First-principles data

Formula, Method, Interface energy [J/m^2]
ScIr₂ on 6H-SiC(0001̄), r2SCAN, 0.90
ZrH on GaN(101̄0), r2SCAN, -0.96
Pd₃Pb on Si(111), r2SCAN, -0.12
MgY on AlGaN₂(101̄0), r2SCAN, -0.84